Formula	Symmetry	System	Theory	Lowest optical phonon at the zone centre (negative if imaginary) [cm⁻¹]
Ti2InN	R3m	on the lattice of Hf2InN	MACE-MPA-0 (machine-learned potential)	56.09
BiSbSTe2	Cm	-2% uniaxial strain along [010]	rVV10	32.23